First-principles data

compound, space group, theory, "resistivity times mean free path, ρλ (mean over directions) [10⁻¹⁶ Ω m²]", "resistivity times mean free path, ρλ (in the basal plane) [10⁻¹⁶ Ω m²]", "resistivity times mean free path, ρλ (along c) [10⁻¹⁶ Ω m²]", Poisson's ratio (Hill average), longitudinal speed of sound in a polycrystal [km/s], transverse speed of sound in a polycrystal [km/s]
AgCuGa, No. 156, PBEsol, 7.985, 7.470, 9.264, 0.387, 4.077, 1.754
C2Y, No. 191, PBEsol, 6.354, 5.775, 7.946, 0.273, 7.497, 4.190
AgPt2Ti, No. 187, PBEsol, 8.103, 5.852, 35.12, 0.366, 4.179, 1.922
AlMo2Nb, No. 123, PBEsol, 9.683, 16.39, 5.324, 0.330, 6.128, 3.089
Pd2CuAu, P3m1, PBEsol, 8.685, 7.184, 14.92, 0.367, 4.376, 2.006
Zr2CB, P-3m1, PBEsol, 11.69, 15.90, 7.639, 0.262, 7.440, 4.228
NiAs-type ScTe, No. 194, r2SCAN, 19.77, 27.37, 12.72, 0.265, 4.584, 2.594
RhRuTaTi, No. 99, PBEsol, 8.252, 9.028, 7.040, 0.340, 5.464, 2.691
Al2CuIr, No. 123, PBEsol, 12.73, 17.09, 8.432, 0.302, 5.448, 2.899
AlCo2Ta, No. 123, PBEsol, 8.519, 8.577, 8.406, 0.299, 5.695, 3.048
N2TaTi, No. 164, PBEsol, 9.278, 7.853, 14.57, 0.220, 7.552, 4.527
AsMo2P, No. 187, PBEsol, 11.19, 12.78, 8.949, 0.254, 6.880, 3.953